Calculated properties

PET-OMat-S (machine-learned potential) run on AuGeAs (P3m1) (remark: doubtful: it relaxed to a cell whose proportions differ from the given one's by over 8%) finished: unit cell volume (Z = 1) = 58.94 Å³
r2SCAN+rVV10 run on LiY2AgTe4 (P2/m) finished: unit cell volume = 226.3 Å³, number of formula units Z = 1
DFT-r2SCAN run on mercury(II) fluoride (Fm-3m) finished: unit cell volume (12 atoms) = 170.8 Å³, volume per atom = 14.23 Å³
DFT-HSE06 run on SrInSnH (P3m1) finished: unit cell volume (Z = 1) = 99.27 Å³
DFT-PBEsol run on Zr2Ni2Si (Immm) finished: unit cell volume = 151.5 Å³, number of formula units Z = 2
DFT-PBEsol run on Hf2TiNb2N5 (R3m) finished: unit cell volume (hexagonal axes) = 318.3 Å³, number of formula units Z = 3
DFT-r2SCAN run on corundum-type cobaltic oxide finished: unit cell volume (hexagonal axes, Z = 6) = 252.6 Å³
r2SCAN+rVV10 run on RbAcTe2 (R-3m) finished: unit cell volume (hexagonal axes) = 517.3 Å³, number of atoms in the cell = 12, volume per atom = 43.11 Å³
DFT-r2SCAN run on Na3Mn2O5 (P-1) finished: unit cell volume (20 atoms) = 205.6 Å³
r2SCAN+rVV10 run on Ga3Te2 (C2/m) finished: unit cell volume (Z = 4) = 575.2 Å³
r2SCAN+rVV10 run on Sn4Te3Se (Cmmm) finished: unit cell volume = 487.4 Å³, number of formula units Z = 2, volume per atom = 30.46 Å³
rSCAN run on magnesium sesquicarbide (C2/m) finished: unit cell volume (Z = 2) = 107.4 Å³
MEAM (force field) run on Co2Pd (I4/mmm) finished: unit cell volume = 73.77 Å³, number of atoms in the cell = 6, volume per atom = 12.30 Å³
r2SCAN+rVV10 run on Ac2Te2Se (R-3m) finished: unit cell volume (hexagonal axes, 15 atoms) = 610.8 Å³, volume per atom = 40.72 Å³
DFT-PBEsol run on Ir2CoAl2 (I4/mmm) finished: unit cell volume = 133.8 Å³, number of formula units Z = 2
DFT-r2SCAN run on MnPdGe (P4/nmm) finished: unit cell volume (6 atoms) = 94.14 Å³